DFT results

Q: What does r2SCAN+rVV10 give for La6Si2AsTe3 (C2/m)?
A: The unscreened plasma energy of free electrons is 2.65 eV, the least unscreened plasma energy over polarisations is 2.48 eV, the lowest plasmon is 13.84 eV, the interband onset is 0.63 eV, the sunlight absorbed by an opaque piece is 66 % and the daylight through a 10 nm film is 48 %.

Q: What does r2SCAN+rVV10 give for amorphous germanium-silicon-selenium (50 at.% Ge, 20 at.% Si and 30 at.% Se) (remark: a learned potential made the glass)?
A: The electronic dielectric constant is 14.2 and the static dielectric constant is 19.8.

Q: What does r2SCAN give for tetragonal Ba₂Pt₄AgSb₃ (P4̄m2)?
A: The resistivity times mean free path along worst axis is 33.2 ×10⁻¹⁶ Ω m².

Q: What does r2SCAN give for LaAg9Zn3 (C2/m)?
A: The electrons per atom (filled shells, La 5d) is 2.4, the band centre from the Fermi level (filled shells, La 5d) is -2.33 eV, the electrons per atom (filled shells, La 4f) is 0.2, the band centre from the Fermi level (filled shells, La 4f) is -2.23 eV, the electrons per atom (filled shells, Ag 4d) is 9.8 and the band centre from the Fermi level (filled shells, Ag 4d) is -5.00 eV.

Task: estimate the r2SCAN result for orthorhombic K₂TiSi₃O₉·H₂O (P2₁2₁2₁).
Answer: electrons per atom (filled shells, K 3p) 6.0, band centre from the valence band top (filled shells, K 3p) -10.97 eV, electrons per atom (filled shells, Ti 3d) 1.9, band centre from the valence band top (filled shells, Ti 3d) -2.96 eV, electrons per atom (filled shells, H 1s) 0.4 and band centre from the valence band top (filled shells, H 1s) -6.01 eV

Task: estimate the r2SCAN+U result for cubic Ra₂UPuO₆ (Fm3̄m).
Answer: energy above hull 0.0 meV/atom and density 9.52 g/cm³

Q: What does r2SCAN+U give for rhombohedral Rb₂Ni₃PdF₁₂ (R3̄m)?
A: The mean Bader charge (Rb) is 0.94 e, the mean Bader charge (Ni) is 1.52 e, the mean Bader charge (Pd) is 1.86 e and the mean Bader charge (F) is -0.69 e.

Q: What does r2SCAN+U give for rhombohedral MgCoF₆ (R3̄) (T = 300 K)?
A: The lattice thermal conductivity (a) is 7.8 W/(m K), the lattice thermal conductivity (b) is 7.8 W/(m K) and the lattice thermal conductivity (c) is 11 W/(m K).

Task: estimate the r2SCAN+rVV10 result for a rhombohedral cesium dichloroiodide (011̄2)/tetragonal BaCu₂O₂(112) stack.
Answer: work of separation 1.02 J/m², shortest distance across 2.17 Å and interface dipole 1.08 eV

Q: What does GW (G0W0@HSE06) give for CaCu2Se2 (P-3m1)?
A: The theoretical band gap is 1.8 eV.

Task: estimate the r2SCAN+rVV10 shifted to the HSE06 gap result for rhombohedral Sc₂GeBr₂ (R3̄m).
Answer: refractive index at 589 nm (across c) 1.33 and refractive index at 589 nm (along c) 3.63

Q: What does r2SCAN+rVV10 give for K2Ag2CaCl6 (C2/m)?
A: The energy above hull is 69 meV/atom, the cohesive energy is 3.45 eV/atom and the density is 2.98 g/cm³.

Q: What does r2SCAN give for hexagonal YCu₂Ga₃ (P6/mmm)?
A: The interband ε2 (3 eV) is 16 and the interband ε2 (5 eV) is 9.1.

Task: estimate the HSE06 result for cubic Ru₇Co (Fm3̄m) (+1.6% biaxial (001) strain at constant perpendicular cell length).
Answer: density of states within about 0.2 eV of the Fermi level 0.825 states/eV per atom, energy relative to the unstrained cell 15.92 meV/atom and mean in-plane stress, positive in tension 11.73 GPa

Task: estimate the PBEsol result for hexagonal AuCu₃ (P6₃/mmc).
Answer: density of states within about 0.2 eV of the Fermi level 0.328 states/eV per atom

Task: estimate the HSE06 result for a Sb–F defect pair (Sb_Si–Fᵢ) in elemental silicon (remark: shallow levels aren't counted).
Answer: highest stable charge 2 e and lowest stable charge 0 e